DFT results

monoclinic Ga3Rh4Sc2 in C2/m / r²SCAN / ε′(633 nm): -0.11 / dielectric loss factor ε″ at 633 nm wavelength: 20
monoclinic GaS5Y6 in C2/m / r²SCAN / ε′(633 nm): -0.63 / dielectric loss factor ε″ at 633 nm wavelength: 8.1